Task: estimate the r2SCAN+rVV10 shifted to the HSE06 gap result for rhombohedral rubidium silver mercury chloride Rb2Ag2HgCl6 (R-3m).
Answer: refractive index at 589 nm (across c) 1.95 and refractive index at 589 nm (along c) 1.84

Task: estimate the DFT (r2SCAN) result for hexagonal intermetallic Zr5Sn3 (P6_3/mcm).
Answer: highest mode slope 3.9 cm-1/GPa, highest mode Gruneisen parameter 1.57, least Gruneisen parameter of modes from 50 cm-1 0.8 and bulk modulus 110 GPa

Q: What does DFT (r2SCAN) give for orthorhombic scandium platinum sulfide Sc7Pt2S2 (Imm2)?
A: The resistivity times mean free path along worst axis is 125 ×10⁻¹⁶ Ω m² and the spin polarisation of current is 14 %.

Task: estimate the DFT (r2SCAN) result for hexagonal yttrium cobalt silicide Y2CoSi3 (P6/mmm).
Answer: permittivity at 633 nm (ε1) 4.0 and permittivity at 633 nm (ε2) 15